Cr2IrAl2B2 (Cmmm) | r2SCAN | volume of the unit cell 146.6 Å³ | number of atoms in the cell 14